DFT results

r2SCAN with HSE06 band edges run on rhombohedral TlCd(NO2)3 (R3), substitutional chlorine impurity at the oxygen site (Cl(O)), 9b position, fractional coordinates 0.0, 0.77, 0.29 finished: unpaired electrons (charge +1) = 0.00, unpaired electrons (charge 0) = 1, unpaired electrons (charge -1) = 0.00
AMSET without the carriers' screening of phonons (r2SCAN's bands fitted to HSE06's, with spin-orbit coupling) run on GaO (Imm2) finished: share of polar phonons in the pure crystal's scattering of electrons at 900 K = 94 %, ratio of the best axis's peak power factor with electrons at 900 K by AMSET to the worst axis's at that doping = 1.5, peak power factor with electrons at 900 K by AMSET along the best axis = 4.2 μW/(cm K²), conductivity with 10¹⁹ electrons per cm³ at 900 K by AMSET = 30 S/cm, mobility with 10¹⁹ electrons per cm³ at 900 K by AMSET = 19 cm²/(V s)
DFT-r2SCAN run on tetragonal CaRu4P3 (P4/mmm) finished: absorption of a small sphere in water (400 to 700 nm) = 18 μm²/μm³, absorption of a small sphere in water (700 to 1350 nm) = 7.4 μm²/μm³
rev-vdW-DF2 run on monoclinic Pd2ZnSi2 (C2/m) finished: density of states within about 0.4 eV of the Fermi level = 0.306 states/eV per atom
r2SCAN+rVV10 run on monoclinic K2Ac2NpS6 (C2/m) finished: electrons per atom (filled shells, K 3p) = 6.0, band centre from the valence band top (filled shells, K 3p) = -13.12 eV, electrons per atom (filled shells, Ac 6d) = 1.7, electrons per atom (filled shells, Ac 5f) = 0.5, band centre from the valence band top (filled shells, Ac 5f) = -2.50 eV, electrons per atom (filled shells, Np 6d) = 2.3
r2SCAN+U run on orthorhombic Cu2MnTi2O8 (Pmn2_1) finished: bulk modulus = 149 GPa
DFT-r2SCAN run on maricite-type AgMgVO4 finished: bulk modulus = 107 GPa
MACE-MPA-0 (machine-learned potential) run on cubic MoSi (P2_13) finished: shear modulus (Hill average) = 83.47 GPa, Young's modulus (Hill average) = 221.2 GPa, elastic constant C11 = 328.0 GPa, elastic constant C12 = 152.5 GPa, elastic constant C44 = 80.74 GPa, Poisson's ratio (Hill average) = 0.325
r2SCAN with HSE06 band edges run on monoclinic LaV3O9 (P2_1/m), substitutional silicon impurity at the vanadium site (Si(V)), on the 2e position, fractional coordinates 0.74, 0.25, 0.35 finished: emission width at 300 K (electron capture at charge 0) = 0.72 eV
r2SCAN shifted to the HSE06 gap run on monoclinic ZnSn2F6 (P2_1/c) finished: onset of direct absorption at 1 per μm = 5.28 eV, calculated onset above band gap = 0.16 eV, onset of direct absorption at 10 per μm = 5.41 eV, direct absorption at 589 nm = 0.00 per μm, efficiency of an ideal solar cell 0.5 μm thick by direct absorption = 0.0 %
DFT-r2SCAN run on orthorhombic Sc3As2 (Pnma) finished: bulk modulus = 91 GPa
r2SCAN+rVV10 run on Ag(111) on K-ended KMgF3(001) (cubic perovskite structure) finished: spacing = 3.22 Å
DFT-r2SCAN run on rhombohedral KTiO(OH)3 (R3), (02-21) surface plane finished: surface energy = 0.31 J/m2
DFT-r2SCAN run on monoclinic Sc2Pt2Al3Si (Cm) finished: field gradient Vzz (Si) = 1.28 ×10²¹ V/m², field gradient's asymmetry (Si) = 0.56
PET-OMAD-S (machine-learned potential) run on SrCaCd2Sn2 (P3m1) finished: elastic constant C44 = 35.51 GPa, Poisson's ratio (Hill average) = 0.221, longitudinal speed of sound in a polycrystal = 3.726 km/s, transverse speed of sound in a polycrystal = 2.230 km/s, elastic Debye temperature = 245.8 K
r2SCAN+rVV10 with HSE06 band edges run on orthorhombic InS(010) on a tetragonal Sm2O2Te(101) substrate (remark: 4f levels left out) finished: valence offset (film less substrate) = -1.58 eV, conduction offset (film less substrate) = -1.72 eV
DFT-r2SCAN run on LaAgAu (P-6m2) finished: states at Fermi level with spin-orbit coupling = 0.74 per eV per atom
DFT-HSE06 run on monoclinic Ti3NbO8 (P2/m) finished: calculated band gap = 0.00 eV
r2SCAN with HSE06 band edges run on zircon-type scandium orthophosphate, substitutional sulfur impurity at the oxygen site (S(O)), Δμ at the growth limit of lowest defect ΔHf (remark: further charges may be stable) finished: formation energy with Fermi level at valence band top (charge +1) = 0.70 eV, formation energy with Fermi level at valence band top (charge 0) = 2.35 eV
CCSD(T) embedded in RPA+ run on STO (SrTiO3), diffusion of interstitial cobalt, tetragonal, doubly positive, unpaired electrons: 1 (remark: The search reached its limit of time before it had tried every likely hop, so a lower path is likelier than usual; If the spin changes on the way, to 3 unpaired electrons, the barrier in r2SCAN could be as low as 1.56 eV; If the spin changes on the way, to 3 unpaired electrons, the barrier in HSE06 could be as low as 1.48 eV; this method missed its lab check) finished: migration barrier (in all three dimensions) = 2.00 eV
r2SCAN+U run on trigonal BaCoIrO6 (P312) finished: distance to the next valence band of its spin = 0.01 eV
r2SCAN+rVV10 run on RuAl(110)–rhenium diboride-type ReB2(10−10) interface finished: work of separation = 4.87 J/m², work of adhesion (at most twice the metal's surface energy) = 4.87 J/m², contact angle = 37 degrees, spacing = 1.90 Å
r2SCAN + spin-orbit coupling run on orthorhombic barium zinc fluoride (BaZnF4) (Cmc2_1), n-type carriers finished: Seebeck coefficient at 300 K (doping 1e+18 per cm³) = -412 μV/K, Seebeck coefficient at 300 K (doping 1e+19 per cm³) = -220 μV/K, Seebeck coefficient at 300 K (doping 1e+20 per cm³) = -72 μV/K
DFT-r2SCAN run on orthorhombic NaSrPaO4 (Imma) finished: energy above hull = 93 meV/atom, cohesive energy = 6.13 eV/atom, density = 5.21 g/cm³, formation energy with spin-orbit coupling = -3.199 eV/atom
PET-OMAD-S (machine-learned potential) run on rhombohedral GePb3C3Sn (R3m) finished: volume = 20.4 Å³/atom
DFT-r2SCAN run on monoclinic Pd2Pt3Zn2 (C2/m) finished: reflectance (450 nm) = 58 %, reflectance (550 nm) = 64 %, reflectance (633 nm) = 68 %, reflectance (650 nm) = 69 %
r2SCAN+rVV10 with HSE06 band edges run on orthorhombic digallium pentatelluride (Ga2Te5) (Cmc2_1), substitutional arsenic impurity at the tellurium site (As(Te)), 4a site at (0, 0.24, 0.27) finished: transition level above valence band (0/-1) = 0.01 eV, transition level below conduction band (0/-1) = 1.23 eV
DFT-PBEsol run on trigonal Al6P2AsSb3 (P3m1), ε_biax = -3% in the (11-20) plane finished: lowest optical phonon at the zone centre (negative if imaginary) = 30.05 cm⁻¹
WC run on monoclinic In4SiO8 (C2/m), external pressure of 12 GPa finished: volume = 11.6 Å³/atom
DFT-r2SCAN run on LaCo2Zn (R3m) finished: interband ε2 (0.5 eV) = 38, interband ε2 (0.75 eV) = 34, interband ε2 (1 eV) = 34, interband ε2 (1.25 eV) = 28, interband ε2 (1.5 eV) = 25, interband ε2 (2 eV) = 21
WC run on trigonal ZrTi2Pt3Si3 (P3m1) finished: calculated smallest direct gap = 1.375 eV
r2SCAN+rVV10 run on orthorhombic Sr3SnI2 (Fddd) finished: density = 4.37 g/cm³, energy above competing phases = 18 meV/atom, cohesive energy = 3.38 eV/atom